## ScBr3 (R-3)
r2SCAN+rVV10 results
vibrational contribution to the free energy at 50 K: 24 meV per atom
vibrational contribution to the free energy at 100 K: 18 meV per atom
vibrational contribution to the free energy at 200 K: -8 meV per atom
vibrational contribution to the free energy at 298 K: -45 meV per atom
vibrational contribution to the free energy at 600 K: -201 meV per atom
vibrational contribution to the free energy at 1000 K: -468 meV per atom